formula & space group & system & method & remark & 300 K emission peak width (FWHM) for capture of a VBM hole by the +1 charge state [eV] \\
\hline
Mg3MoN4 & Pmn21 & interstitial Mo & r2SCAN with HSE06 band edges & further charges may be stable & 0.42 \\